Si–Ca–Zr–O–N glass (25.1 at.% Si, 9.2 at.% Ca, 2.6 at.% Zr, 59.9 at.% O and 3.2 at.% N); r²SCAN with HSE06's shift (remark: a learned potential made the glass); theoretical optical band gap Eg from the Tauc plot: 5.673 eV; refractive index at 633 nm: 1.620
amorphous As43Te32Se25; r²SCAN with HSE06's shift (remark: a learned potential made the glass; this method failed a lab check: Tauc gap, between like materials); theoretical optical band gap Eg from the Tauc plot: 0.881 eV
GeTeSe glass (atomic ratio Ge:Te:Se = 43:24:33); r²SCAN with HSE06's shift (remark: a learned potential made the glass; this method failed a lab check: Tauc gap, between like materials); theoretical optical band gap Eg from the Tauc plot: 0.709 eV
amorphous Si66Al34 oxide; r²SCAN with HSE06's shift (remark: a learned potential made the glass); theoretical optical band gap Eg from the Tauc plot: 6.348 eV; refractive index at 633 nm: 1.500